Computed values

According to r2SCAN+rVV10, the thallium tantalum sulfide Tl$_{3}$TaS$_{4}$ [I$\bar{4}$3m, #217] has a ratio of bulk modulus to shear modulus of 4.00, a longitudinal sound velocity v$_{L}$ of 2.32 km/s, a S-wave velocity V$_{S}$ of 1.01 km/s, a mean sound velocity v$_{m}$ of 1.14 km/s, a T$_{D}$ of 111 K and a glass limit of κ$_{lat}$ of 0.26 W m-1 K-1.